DFT results

## Al$_{11}$O$_{15}$N (P1)
r²SCAN results
Bader volume averaged over Al sites: 3.3 Å³
Bader volume averaged over O sites: 13.1 Å³
Bader volume averaged over N sites: 14.4 Å³

## tetragonal molybdenum monoboride
r²SCAN results
average linear TEC at T = 100 K: 2.1 10⁻⁶/K
average linear TEC at T = 200 K: 4.3 10⁻⁶/K
average linear TEC at T = 300 K: 5.5 10⁻⁶/K
average linear TEC at T = 400 K: 6.2 10⁻⁶/K
average linear TEC at T = 500 K: 6.6 10⁻⁶/K
average linear TEC at T = 700 K: 7.0 10⁻⁶/K

## ZrP$_{2}$Se$_{6}$ (R3)
r²SCAN+rVV10 results
ΔE$_{f}$: -0.59 eV/atom

## TeSeO (P2$_{1}$/m), electron carriers
HSE06 with spin–orbit coupling results
S (600 K, doping 1e+18 cm⁻³): -543 μV/K
S (600 K, doping 1e+19 cm⁻³): -348 μV/K
S (600 K, doping 1e+20 cm⁻³): -172 μV/K
S (600 K, doping 1e+21 cm⁻³): -77 μV/K

## CaZn$_{2}$ (Imma)
r²SCAN results
average on-site force constant of Ca: 62 N/m
average on-site force constant of Zn: 60 N/m

## Ca4V3O7 (Immm)
r²SCAN+U results
net magnetic moment μ: 0.00 μ_B/atom

## SrAuCuSi2 (I-4m2), +0.8% uniaxial strain along [001]
r²SCAN results
wavenumber of the lowest-lying optical phonon at the Brillouin zone centre (negative if imaginary): 72.46 cm⁻¹

## lanthanum ditelluride (Pma2)
r²SCAN with spin–orbit coupling results
remark: The undoped crystal's own electrons and holes change the coefficient by 10 μV/K or more up to 10²⁰ per cm³ at 300 K, up to 10²⁰ at 600 K and up to 10²⁰ at 900 K, and the second set's often at heavier doping and lower temperature too. Those values hang on the overlap, and on giving electrons and holes the same relaxation time. r2SCAN can close a real gap. HSE06 gives these bands no gap
conductivity-to-relaxation-time ratio (undoped, a direction, 300 K): 41 ×10¹⁸ per Ω m s
conductivity-to-relaxation-time ratio (undoped, a direction, 600 K): 66 ×10¹⁸ per Ω m s
conductivity-to-relaxation-time ratio (undoped, a direction, 900 K): 89 ×10¹⁸ per Ω m s
undoped conductivity σ along lattice vector b divided by scattering time τ at 300 K: 23 ×10¹⁸ per Ω m s
undoped conductivity σ along lattice vector b divided by scattering time τ at 600 K: 41 ×10¹⁸ per Ω m s
undoped conductivity σ along lattice vector b divided by scattering time τ at 900 K: 59 ×10¹⁸ per Ω m s

## Nb2Ru3Ge2 (R3m), holes
HSE06 with spin–orbit coupling results
S (300 K, doping 1e+18 cm⁻³): 541 μV/K
S (300 K, doping 1e+19 cm⁻³): 345 μV/K
S (300 K, doping 1e+20 cm⁻³): 168 μV/K
S (300 K, doping 1e+21 cm⁻³): 48 μV/K

## Ti2Mo2Ru (I4/mmm), (101) surface, ending in Ti over Mo
r²SCAN results
E$_{vac}$ − E$_{F}$: 3.40 eV

## RbCeZn$_{2}$Br$_{8}$ (R-3)
r²SCAN+U results
net magnetization: 0.029 T

## HfVSb (I4/mmm)
r²SCAN results
5p orbital population per Sb atom (occupied states): 3.7
occupied Sb 5p band center relative to the Fermi level: -4.28 eV